r2SCAN run on AsMg3Pd4 [R-3m] finished: cell volume (hexagonal axes) = 374.6 Å³, number of atoms in the cell = 24
r2SCAN run on Cs3HO4S [P-43m] finished: unit cell volume (Z = 1) = 214.2 Å³, volume per atom = 23.79 Å³
SevenNet-0 (machine-learned potential) run on Cu4I3Cl [P-43m] finished: unit cell volume (8 atoms) = 206.7 Å³
PBEsol run on Ta2VCo3 [P63/mmc] finished: conventional cell volume = 153.7 Å³, number of formula units Z = 2
LDA run on PbMgSe2 [Cm] finished: volume of the unit cell = 197.2 Å³, number of atoms in the cell = 8
PBEsol run on La4Y2Ge3Se3 [Cm] finished: volume of the conventional unit cell (Z = 2) = 649.6 Å³, volume per atom = 27.07 Å³
r2SCAN+rVV10 run on ThPt3Al2 [P6/mmm] finished: volume of the unit cell (6 atoms) = 106.4 Å³
PBEsol run on Nb2Pb [I4/mmm] finished: conventional cell volume = 116.2 Å³, number of atoms in the cell = 6